3C-SiC:OV⁰ [cap: 3 × Ge, strain (%): (+0.3, +0.3, −2)]; ΔSCF r2SCAN with Berry-phase dipoles; Stark-shift dipole moment in the z direction -0.329 D